Simulation summary

Q: What does r²SCAN give for the (110) surface of RuCoNi (I4mm) (10.8 Å film)?
A: The avg. NN distance rNN is 2.457 Å, the geometric slab thickness excluding atomic radii is 9.118 Å and the closest atom–atom distance is 2.383 Å.

Q: What does r²SCAN give for Zr2Ti2C3N(11-20) surface (R-3m) (6.3 Å thick)?
A: The avg. NN distance rNN is 2.061 Å, the geometric slab thickness excluding atomic radii is 4.825 Å and the closest atom–atom distance is 1.960 Å.